First-principles data

At the HSE06 level, ordered In0.6Al0.4Sb0.6As0.4 (Cm, #8) (1.5 GPa) shows a longest center-to-vertex distance in the As coordination polyhedron of 2.640 Å and a (V − V_0)/V_0 of -2.589 %.